Simulation summary

When Sr2La4Bi3N2 (space group #139) is calculated with r2SCAN+rVV10, the NN La–N separation is 2.52 Å, the NN Sr–N separation is 2.58 Å, the NN La–Bi separation is 3.39 Å and the NN Sr–Bi separation is 3.45 Å. We ran r²SCAN on HfZrCo2 (space group P4/mmm) and found that its NN Hf–Co separation is 2.74 Å and its NN Zr–Co separation is 2.78 Å. When Zr2As (space group #62) is calculated with r²SCAN, the NN Zr–As separation is 2.72 Å. We ran r²SCAN on LaGaAl (space group #12) and found that its NN Ga–Al separation is 2.59 Å and its NN La–Ga separation is 3.15 Å. When Mo(SO4)2 (space group #2) is calculated with r2SCAN+U+rVV10, the NN S–O separation is 1.42 Å and the NN Mo–O separation is 2.01 Å. We ran r2SCAN+rVV10 on BaIn2Bi (space group #123) and found that its NN Ba–Bi separation is 3.50 Å and its dNN(In–In) is 3.50 Å. When bixbyite Gd2O3 is calculated with r²SCAN, the NN Gd–O separation is 2.29 Å. We ran r²SCAN on YRhPtSi2 (space group #129) and found that its NN Rh–Si separation is 2.41 Å, its NN Pt–Si separation is 2.42 Å and its NN Y–Pt separation is 3.13 Å. When Ba3Pt8Sn (space group #160) is calculated with r²SCAN, the dNN(Pt–Pt) is 2.72 Å, the NN Pt–Sn separation is 2.82 Å and the NN Ba–Pt separation is 3.17 Å. We ran r²SCAN on LaScNi2Ge2 (space group #164) and found that its NN Ni–Ge separation is 2.44 Å, its NN Sc–Ni separation is 2.72 Å and its NN La–Ge separation is 3.20 Å. When V12PtGa3 (space group #47) is calculated with r²SCAN, the dNN(V–V) is 2.31 Å, the NN V–Pt separation is 2.65 Å and the NN V–Ga separation is 2.66 Å. We ran r2SCAN+rVV10 on V3Te2Se4 (space group P3m1) and found that its NN V–Se separation is 2.52 Å and its NN V–Te separation is 2.67 Å. When CaYAgSe3 (space group #11) is calculated with r2SCAN+rVV10, the NN Ag–Se separation is 2.62 Å, the NN Y–Se separation is 2.86 Å and the NN Ca–Se separation is 2.99 Å. When Sc6NpO12 (space group #148) is calculated with r2SCAN+U, the NN Np–O separation is 2.05 Å and the NN Sc–O separation is 2.06 Å. We ran r2SCAN+U on spinel MnFe2O4 and found that its NN Mn–O separation is 2.01 Å and its NN Fe–O separation is 2.04 Å. When Fr2NpBr6 (space group #225) is calculated with r2SCAN+rVV10, the NN Np–Br separation is 2.76 Å and the NN Fr–Br separation is 3.91 Å.